DFT results

paramelaconite (Cu$_4$O$_3$); rev-vdW-DF2; unit cell volume: 339.4 Å³; number of atoms in the cell: 28; volume per atom: 12.12 Å³
YSc$_2$As$_3$ [I4/mmm]; r2SCAN; unit cell volume (Z = 2): 264.8 Å³
211 MAX phase V$_2$AlC; PBEsol; unit cell volume (8 atoms): 93.51 Å³; volume per atom: 11.69 Å³
La$_2$IrGe$_2$ [I4$_1$/amd]; r2SCAN; unit cell volume: 980.4 Å³; number of atoms in the cell: 40; volume per atom: 24.51 Å³
BiSc$_4$Te$_3$ [I4/mmm]; r2SCAN+rVV10; unit cell volume (Z = 2): 408.8 Å³
Sr$_5$CaSi$_2$O$_{10}$ [P2$_1$]; HSE06; unit cell volume: 515.2 Å³; number of formula units Z: 2
NaCuO$_2$ [C2/m]; r2SCAN; unit cell volume: 90.64 Å³; number of atoms in the cell: 8; volume per atom: 11.33 Å³
Y$_2$ScInO [P4/mmm]; r2SCAN+rVV10; unit cell volume (5 atoms): 101.0 Å³
Fe2P-type Pt$_2$Ge; PBEsol; unit cell volume (9 atoms): 136.9 Å³; volume per atom: 15.21 Å³
Sr$_2$YCr$_3$O$_8$ [P4/mmm]; PBE+U; unit cell volume (14 atoms): 178.5 Å³
CsNa$_2$Bi [Fm$\bar{3}$m]; LDA; unit cell volume (16 atoms): 508.1 Å³
Sc$_8$OsV$_7$O$_{32}$ [C2]; r2SCAN; unit cell volume: 1002 Å³; number of atoms in the cell: 96
La3Zn2CdGa9 [F222]; r2SCAN; unit cell volume: 1218 Å³; number of atoms in the cell: 60; volume per atom: 20.31 Å³
AuIn$_4$P$_2$ [C2/m]; r2SCAN; unit cell volume: 336.5 Å³; number of formula units Z: 2
Al2O3 [Pbca]; PBEsol; unit cell volume (40 atoms): 338.8 Å³
Pt$_8$Ni$_2$ZnHg [I4/mmm]; MACE-MPA-0 (machine-learned potential); unit cell volume: 363.1 Å³; number of atoms in the cell: 24
ScCu$_4$Cd [F$\bar{4}$3m]; LDA; unit cell volume: 323.6 Å³; number of formula units Z: 4
Ga$_2$SiTe$_5$ [Cmc2$_1$]; r2SCAN+rVV10; unit cell volume (64 atoms): 2012 Å³
Sr2MnWO6 [R-3]; r2SCAN+U; unit cell volume (hexagonal axes): 370.2 Å³; number of formula units Z: 3
BaBe$_2$N$_2$ [I4/mcm]; PET-MAD-S 1.6 (machine-learned potential); unit cell volume: 267.4 Å³; number of atoms in the cell: 20; volume per atom: 13.37 Å³
Mg$_3$ZnC$_4$N$_8$ [C2]; PET-OMat-S (machine-learned potential); unit cell volume: 452.0 Å³; number of formula units Z: 2
Ba2LaTaO6 [C2/m]; LDA; unit cell volume: 309.8 Å³; number of atoms in the cell: 20
C19H13CoNO5 [C2/c]; r2SCAN+rVV10; unit cell volume (Z = 4): 1459 Å³; volume per atom: 9.350 Å³
CrPd$_3$ [I4/mmm]; r2SCAN; unit cell volume: 117.9 Å³; number of formula units Z: 2